Calculated properties

When MnGa2S2O2 (space group C2) is calculated with PBEsol (remark: not the ground state), the highest Γ-point phonon frequency of the simulation cell is 589.4 cm⁻¹ and the mixing energy relative to MnGa2S4 and MnGa2O4 in the I-4 structure is 34.96 meV atom⁻¹. We ran HSE06 on monoclinic AcLaTl2Se2S2 (space group P2/m, no. 10) and found that its highest Γ-point phonon frequency of the simulation cell is 226.3 cm⁻¹ and its mixing energy relative to AcLaTl2Se4 and AcLaTl2S4 in the P2/m structure is 3.128 meV atom⁻¹.